Simulation summary

We ran DFT (r2SCAN) on the Mössbauer signal from 189Os nuclei in Lu3Os4Si13 (Pm-3n) and found that its δ(Os) relative to the ¹⁸⁹Ir source is -0.37 mm/s.
When the Mössbauer signal from 189Os nuclei in Br8CsK2Os (P2/m) is calculated with r2SCAN+rVV10, the δ(Os) relative to the ¹⁸⁹Ir source is 1.11 mm/s.
When the Mössbauer signal from 189Os nuclei in Cl5FOsRb2 (I4mm) is calculated with r2SCAN+rVV10, the δ(Os) relative to the ¹⁸⁹Ir source is 0.93 mm/s.
We ran DFT (r2SCAN) on the 189Os Mössbauer spectrum of Ce6OsBr10 (P-1) and found that its δ(Os) relative to the ¹⁸⁹Ir source is -3.21 mm/s.
We ran DFT (r2SCAN) on the 189Os Mössbauer spectrum of NaOsF6 (Fm-3m) and found that its δ(Os) relative to the ¹⁸⁹Ir source is 0.24 mm/s.
We ran DFT (r2SCAN) on the Mössbauer signal from 189Os nuclei in CaCoO6Os (P312) and found that its δ(Os) relative to the ¹⁸⁹Ir source is -1.70 mm/s.
When the Mössbauer signal from 189Os nuclei in F3OOs (Cmcm) is calculated with r2SCAN+rVV10, the δ(Os) relative to the ¹⁸⁹Ir source is 0.36 mm/s.
We ran DFT (r2SCAN) on the Mössbauer signal from 189Os nuclei in NiOs3Sc2 (R-3m) and found that its δ(Os) relative to the ¹⁸⁹Ir source is -1.71 mm/s.